First-principles data

crystal  theory  result
Ge0.875Sn0.125/Ge on Ge(001)  HSE06 + SOC  calculated band gap Eg of Ge 0.716 eV
In0.25Al0.75N/Al0.0625Ga0.9375N on In0.125Ga0.875N(0001)  HSE06 + SOC  calculated band gap Eg of Al0.0625Ga0.9375N 3.15 eV